crystal & symmetry & system & observed & method & remark & result \\
\hline
CaZn2 & P63/mmc & - & - & r2SCAN & - & isochoric heat capacity (50 K) 28.8 J/(mol K); isochoric heat capacity (100 K) 55.8 J/(mol K); isochoric heat capacity (200 K) 69.0 J/(mol K); isochoric heat capacity (298 K) 72.3 J/(mol K); isochoric heat capacity (600 K) 74.1 J/(mol K); isochoric heat capacity (1000 K) 74.7 J/(mol K) \\
AgPdTiZr & P4mm, #99 & - & - & r2SCAN & - & energy above hull 42 meV/atom; cohesive energy 4.67 eV/atom; states at Fermi level 0.43 per eV per atom; unenhanced Sommerfeld coefficient 4.04 mJ/(mol K²); density 8.26 g/cm³ \\
Al5Cr2V2 & Immm, #71 & (001) plane strained biaxially by +2% & - & PBEsol+DMFT & - & electronic heat capacity coefficient γ 54.819 mJ/(mol K²) \\
AgBaGe3Sr & Fmmm, #69 & - & - & r2SCAN & - & energy above hull 12 meV/atom; cohesive energy 3.66 eV/atom; states at Fermi level 0.19 per eV per atom; unenhanced Sommerfeld coefficient 2.64 mJ/(mol K²); density 5.71 g/cm³ \\
BaCo2P4 & I4/mmm, #139 & - & - & PBEsol+DMFT & - & electronic heat capacity coefficient γ 14.784 mJ/(mol K²) \\
SSeSi & I2_12_12_1, #24 & - & - & PBEsol & - & mean linear thermal expansion coefficient at 300 K 10.80 10⁻⁶/K; mean Grüneisen parameter at 300 K 0.504; heat capacity at constant pressure at 300 K 64.50 J/(mol K); entropy at 298.15 K 85.65 J/(mol K) \\
GdPd2In & Fm-3m & - & - & r2SCAN & - & energy above hull 30 meV/atom; cohesive energy 4.46 eV/atom; states at Fermi level 0.52 per eV per atom; unenhanced Sommerfeld coefficient 4.92 mJ/(mol K²); density 10.27 g/cm³ \\
NdPO4 & P21/c & - & heat capacity = 104.39 J/(mol K) (298 K) & r2SCAN & - & isochoric heat capacity (50 K) 16.2 J/(mol K); isochoric heat capacity (100 K) 44.4 J/(mol K); isochoric heat capacity (200 K) 79.2 J/(mol K); isochoric heat capacity (298 K) 100.2 J/(mol K); isochoric heat capacity (600 K) 130.2 J/(mol K); isochoric heat capacity (1000 K) 141.6 J/(mol K) \\
stishovite (SiO2) & P42/mnm & - & linear thermal expansion coefficient = 7.8 10⁻⁶/K (stishovite, along a, 300 K), Grüneisen parameter = 1.35 (stishovite, 298 K), heat capacity = 42.2 J/(mol K) (stishovite, 298 K, assessed from experimental data), standard entropy = 6.13 cal/(mol K) (stishovite, 298 K) & PBEsol & - & mean linear thermal expansion coefficient at 300 K 4.184 10⁻⁶/K; mean Grüneisen parameter at 300 K 1.219; heat capacity at constant pressure at 300 K 42.33 J/(mol K); entropy at 298.15 K 24.723 J/(mol K) \\
AlCoFe2Sc2 & C2/m, #12 & (100) plane strained biaxially by -1% & - & PBEsol+DMFT & - & electronic heat capacity coefficient γ 66.78 mJ/(mol K²) \\
MgO4V2 & Cmcm, #63 & - & - & PBEsol+DMFT & - & electronic heat capacity coefficient γ 92.54 mJ/(mol K²) \\
Pd3In & P63/mmc & (0001) surface, 11.3 Å film & - & PBEsol+DMFT & - & electronic heat capacity coefficient γ 3.876 mJ/(mol K²) \\
AgCu4Gd & F-43m, #216 & - & - & r2SCAN & - & energy above hull 0.0 meV/atom; cohesive energy 3.94 eV/atom; states at Fermi level 0.46 per eV per atom; unenhanced Sommerfeld coefficient 6.42 mJ/(mol K²); density 9.58 g/cm³ \\
CTaTe2V & P3m1, #156 & - & - & PBEsol+DMFT & - & electronic heat capacity coefficient γ 3.300 mJ/(mol K²) \\
Pt2ZnAl & P4/mmm & - & - & r2SCAN & - & energy above hull 40 meV/atom; cohesive energy 4.94 eV/atom; states at Fermi level 0.21 per eV per atom; unenhanced Sommerfeld coefficient 1.96 mJ/(mol K²); density 14.09 g/cm³; formation energy with spin-orbit coupling -0.806 eV/atom \\
AsNOPu2 & P3m1, #156 & - & - & r2SCAN & - & energy above hull 0.0 meV/atom; cohesive energy 5.45 eV/atom; states at Fermi level 0.38 per eV per atom; unenhanced Sommerfeld coefficient 4.45 mJ/(mol K²); density 11.21 g/cm³; formation energy with spin-orbit coupling -2.092 eV/atom \\
Ti3AsN & Cmcm & - & - & r2SCAN & - & energy above hull 0.0 meV/atom; cohesive energy 5.74 eV/atom; states at Fermi level 0.44 per eV per atom; unenhanced Sommerfeld coefficient 5.20 mJ/(mol K²); density 5.83 g/cm³ \\
Ga2MnTi & P4/mmm, #123 & - & - & r2SCAN & - & energy above hull 37 meV/atom; cohesive energy 3.76 eV/atom; states at Fermi level 0.61 per eV per atom; unenhanced Sommerfeld coefficient 5.72 mJ/(mol K²); density 6.79 g/cm³ \\
TiSi2O6 & C2/c & - & - & r2SCAN & - & isochoric heat capacity (50 K) 12.6 J/(mol K); isochoric heat capacity (100 K) 45.0 J/(mol K); isochoric heat capacity (200 K) 103.5 J/(mol K); isochoric heat capacity (298 K) 140.4 J/(mol K); isochoric heat capacity (600 K) 192.6 J/(mol K); isochoric heat capacity (1000 K) 211.5 J/(mol K) \\
IrOs2Te6 & Pnma & element: Te & - & r2SCAN, harmonic, at constant volume & - & harmonic heat capacity at 298 K by r2SCAN 214.2 J/(mol K) \\
Pd8PtSb2 & Immm & - & - & r2SCAN & - & energy above hull 21 meV/atom; cohesive energy 4.27 eV/atom; states at Fermi level 0.53 per eV per atom; unenhanced Sommerfeld coefficient 13.6 mJ/(mol K²); density 11.84 g/cm³; formation energy with spin-orbit coupling -0.300 eV/atom \\
IrSc4Zn & F-43m, #216 & - & - & r2SCAN & - & energy above hull 54 meV/atom; cohesive energy 4.67 eV/atom; states at Fermi level 0.89 per eV per atom; unenhanced Sommerfeld coefficient 12.54 mJ/(mol K²); density 5.94 g/cm³; formation energy with spin-orbit coupling -0.548 eV/atom \\
Au8Bi3Sn3 & C2/m, #12 & - & - & r2SCAN & - & energy above hull 54 meV/atom; cohesive energy 3.15 eV/atom; states at Fermi level 0.39 per eV per atom; unenhanced Sommerfeld coefficient 12.9 mJ/(mol K²); density 12.73 g/cm³; formation energy with spin-orbit coupling 0.010 eV/atom \\
Ge3La2Ni & Pmm2, #25 & - & - & r2SCAN & - & energy above hull 37 meV/atom; cohesive energy 4.87 eV/atom; states at Fermi level 0.37 per eV per atom; unenhanced Sommerfeld coefficient 5.28 mJ/(mol K²); density 6.88 g/cm³ \\
VMoNi2 & P4/mmm & - & - & r2SCAN & - & energy above hull 98 meV/atom; cohesive energy 4.99 eV/atom; states at Fermi level 0.70 per eV per atom; unenhanced Sommerfeld coefficient 6.60 mJ/(mol K²); density 8.97 g/cm³ \\
CaMg2Zn6 & P6/mmm & - & - & r2SCAN & - & energy above hull 102 meV/atom; cohesive energy 1.72 eV/atom; states at Fermi level 0.33 per eV per atom; unenhanced Sommerfeld coefficient 6.93 mJ/(mol K²); density 4.90 g/cm³ \\
C3Co3Cr4Zr2 & C2/c, #15 & - & - & r2SCAN & - & energy above hull 127 meV/atom; cohesive energy 5.40 eV/atom; states at Fermi level 0.60 per eV per atom; unenhanced Sommerfeld coefficient 16.9 mJ/(mol K²); density 7.15 g/cm³ \\
a-Ni–Zr–Ti–P (34 at.% Ni, 25 at.% Zr, 24 at.% Ti and 17 at.% P) & - & - & - & r2SCAN & a learned potential made the glass & vibrational entropy at 300 K 3.66 k_B per atom; zero-point energy 36.5 meV/atom \\
C7H5KOS & C2/c, #15 & - & - & r2SCAN+rVV10 & - & isochoric heat capacity (50 K) 48 J/(mol K); isochoric heat capacity (100 K) 81 J/(mol K); isochoric heat capacity (200 K) 123 J/(mol K); isochoric heat capacity (298 K) 160 J/(mol K); isochoric heat capacity (600 K) 249 J/(mol K); isochoric heat capacity (1000 K) 303 J/(mol K) \\
Sr2Cu2TeO6Br2 & P21/c & - & - & r2SCAN & - & vibrational entropy (50 K) 43 J/(mol K); vibrational entropy (100 K) 118 J/(mol K); vibrational entropy (200 K) 246 J/(mol K); vibrational entropy (298 K) 344 J/(mol K); vibrational entropy (600 K) 547 J/(mol K); vibrational entropy (1000 K) 707 J/(mol K) \\
Ag3Au2Ga3 & Cmcm, #63 & - & - & r2SCAN & - & energy above hull 68 meV/atom; cohesive energy 3.07 eV/atom; states at Fermi level 0.26 per eV per atom; unenhanced Sommerfeld coefficient 4.88 mJ/(mol K²); density 11.11 g/cm³; formation energy with spin-orbit coupling -0.081 eV/atom \\
Cl3MoSe & C2/c, #15 & - & - & r2SCAN+U+rVV10 & - & isochoric heat capacity (50 K) 34.0 J/(mol K); isochoric heat capacity (100 K) 72.5 J/(mol K); isochoric heat capacity (200 K) 105.0 J/(mol K); isochoric heat capacity (298 K) 115.0 J/(mol K); isochoric heat capacity (600 K) 122.0 J/(mol K); isochoric heat capacity (1000 K) 124.0 J/(mol K) \\